Crystal, Space group, Method, Volume of the conventional unit cell (Z = 4) [Å³]
chalcopyrite lithium indium diselenide, #122, DFT-PBEsol, 413.5